Simulation summary

KBaGaF$_6$ in P312; r²SCAN; unit cell volume (9 atoms) 158.9 Å³; volume per atom 17.66 Å³
L12-ordered NiPt$_3$; HSE (remark: doubtful); conventional cell volume (4 atoms) 57.56 Å³; volume per atom 14.39 Å³